Computed values

crystal & symmetry & system & method & calculated smallest direct gap [eV] \\
\hline
Cd2SiSeS3 & P1 & on the lattice of Hg2SiSeS3 & HSE & 3.007 \\
MgYScHfO6 & #146 & -3.6% equibiaxial strain in (0001) & DFT-LDA & 4.546 \\